DFT results

Compound  Space group  System  Theory  Remark  Result
Hf4Zr2FeAs2  Amm2  -3% uniaxial strain along [010]  HSE06  -  mean atomic volume 18.6 A^3/atom
tetragonal CrPt6Tl  P4/mmm  -  SevenNet-l3i5 (machine-learned potential)  -  shear modulus (VRH average) 54.46 GPa; aggregate Young's modulus Y (VRH) 150.9 GPa; elastic modulus C11 278.7 GPa; elastic modulus C12 216.4 GPa; elastic modulus C13 185.0 GPa; elastic modulus C33 259.3 GPa
CrIrPd2  P4/mmm  -  r²SCAN  -  largest spin magnetic moment in an atom-centered sphere 3.17 μB
Li3B4C4  P2/m  -  r²SCAN  -  mean atomic volume 8.3 A^3/atom
orthorhombic BaSr2TiO5  Immm  temp. 300 K  r²SCAN  -  third-order force as a percentage of the second-order force for classical thermal displacements 13; percent 4-phonon contribution to τ⁻¹ of heat-carrying phonons 11; 100 × κC/(κP + κC) 10
tetragonal ZnGa2Te4(001)/cubic Si(100), fit 2  -  -  r2SCAN+rVV10  -  closest atomic contact across the interface 2.39 Å; interface dipole potential step ΔV -0.637 eV
TlGdCu2F8  I422  -  r2SCAN+U  -  total magnetic moment per atom 0.75 μB/atom
BaSr2Bi2  P-3m1  -  HSE06 + spin-orbit coupling  -  thermopower of the undoped material at 600 K assuming DOS-proportional scattering -826 μV K⁻¹; thermopower of the undoped material at 900 K assuming DOS-proportional scattering -541 μV K⁻¹
amorphous Al0.25Si0.125O0.625  -  Hf_Al center  HSE06  this method missed its lab check; a learned potential made the glass; HSE06 spreads holes too much in silica  standard deviation of the site distribution of vertical levels for the 0 to +1 transition, referenced to the valence band top 0.40 eV; standard deviation of the site distribution of vertical levels for the -1 to 0 transition, referenced to the valence band top 1.24 eV
Cr(110) on Al2O3(11−20) (corundum structure)  -  -  r2SCAN+rVV10 with HSE06 band edges  -  barrier height ΦBn 3.36 eV
monoclinic MnAs4  C2/m  -  r²SCAN  -  ωp 3.24 eV; Fermi velocity vF (rms) 4.61 ×10⁵ m/s; figure of merit ρ0λ 22.6 ×10⁻¹⁶ Ω m²; smallest intraband plasma frequency 2.36 eV; highest plasma frequency ωp in any direction 3.88 eV; electrical resistivity times electron mean free path (ρ·λ) for transport along the best axis 16.1 ×10⁻¹⁶ Ω m²
tetragonal ZnIn2SnN4  I-4  -  r2SCAN+D3(BJ)  doubtful: the gap is so narrow that the bands may be crossed or inverted  calculated smallest valence-to-conduction band gap at the same k-point 0.117 eV
orthorhombic Ta3S2  Aem2  temp. 300 K  r²SCAN  -  third-order force as a percentage of the second-order force for classical thermal displacements 12; percent 4-phonon contribution to τ⁻¹ of heat-carrying phonons 2; 100 × κC/(κP + κC) 1
YZn2Ge  P4/mmm  +1.6% biaxial strain in the (001) plane  SCAN+rVV10  -  density of states within about 0.2 eV of the Fermi energy 0.271 states/eV per atom; Fermi velocity averaged over the Fermi surface 9.625 10⁵ m/s; energy relative to the unstrained structure 4.686 meV/atom; avg. in-plane stress (+ = tension) 2.659 GPa
rhombohedral RbIn(SeO4)2  R-3  -  r²SCAN  -  4p-projected electron count per Se site in the occupied bands 1.4; selenium 4p band centre (filled states only, valence band top at zero) -5.03 eV; 2p-projected electron count per O site in the occupied bands 4.9; oxygen 2p band centre (filled states only, valence band top at zero) -1.92 eV
tetragonal Ti2Pt2InSb  I-42d  temp. 300 K  r²SCAN  -  upper cut-off frequency enclosing 50% of the integrated spectral thermal conductivity κ(ω) for 100 nm grains 66 cm-1; upper cut-off frequency enclosing 90% of the integrated spectral thermal conductivity κ(ω) for 100 nm grains 149 cm-1